First-principles data

With r²SCAN, we obtain for BaLu2O4 (Pnma) a unit cell volume of 415.2 Å³, a number of atoms in the cell of 28 and a volume per atom of 14.83 Å³.
Calculations on Mg2K3Cl6F (I4/mmm, #139) with r2SCAN+rVV10 yield a volume of the unit cell of 575.3 Å³ and a number of atoms in the cell of 24.
With r²SCAN, we obtain for Al3ScN4 (Amm2, #38) a unit cell volume of 182.2 Å³ and a number of formula units Z of 2.
With r2SCAN+rVV10, we obtain for AlHgSe2 (I4/mcm, #140) a unit-cell volume of 392.6 Å³, a number of atoms in the cell of 16 and a volume per atom of 24.54 Å³.
With GGA-PBEsol, we obtain for In5AlP6 (Pmm2) a unit cell volume (Z = 1) of 293.7 Å³ and a volume per atom of 24.47 Å³.
With r2SCAN+U+rVV10, we obtain for MnLaSrO4 (I4mm, #107) a conventional cell volume (Z = 2) of 187.0 Å³ and a volume per atom of 13.36 Å³.
With PET-MAD-S 1.6 (machine-learned potential), we obtain for Pd3S2 (R32) a volume of the unit cell (hexagonal axes, 15 atoms) of 260.6 Å³.
Calculations on PbSr2Se3 (P-3m1, #164) with AM05 yield a unit cell volume (Z = 1) of 178.9 Å³.
With WC, we obtain for SnInCuSe4 (Imma, #74) a volume of the conventional unit cell (28 atoms) of 666.1 Å³ and a volume per atom of 23.79 Å³.
With PBE+D3(BJ), we obtain for platinum disulphide (PtS2) (P-3m1, #164) a unit cell volume (3 atoms) of 51.74 Å³ and a volume per atom of 17.25 Å³.
Calculations on NiAs-type chromium(II) telluride with r²SCAN yield a unit-cell volume (4 atoms) of 95.16 Å³.
With GGA-PBEsol, we obtain for strontium titanium trioxide (SrTiO3) (Amm2, #38) a volume of the conventional unit cell of 118.2 Å³, a number of atoms in the cell of 10 and a volume per atom of 11.82 Å³.
Calculations on RhFeSr2O6 (C2/m, #12) with r2SCAN+U yield a volume of the unit cell (20 atoms) of 241.0 Å³.
With DFT-LDA, we obtain for Pd3Ti2Mg (P4/mmm, #123) a unit-cell volume (6 atoms) of 88.43 Å³ and a volume per atom of 14.74 Å³.
Calculations on Hf3Co4Sb3 (P3m1) with r²SCAN yield a unit cell volume of 170.5 Å³, a number of atoms in the cell of 10 and a volume per atom of 17.05 Å³.
Calculations on PtPd3Sr2Sb4 (P-4m2, #115) with r²SCAN yield a unit cell volume (10 atoms) of 234.5 Å³ and a volume per atom of 23.45 Å³.